{"compound": "CuNiF5", "space_group": "P-1", "system": "(01-1) surface, ending in F over F and CuNiF", "method": "r2SCAN", "tensile surface stress τ averaged over in-plane directions [N/m]": 0.6}